[PBEsol0] BaTiO3 [C2221], +1.5% uniaxial strain along [001]: calculated Eg^dir = 4.432 eV; vs expt.: unstrained BaTiO3 (tetragonal, P4mm): smallest direct gap 3.05 eV (single crystal, 298 K, from k^2 extrapolation, optical absorption edge)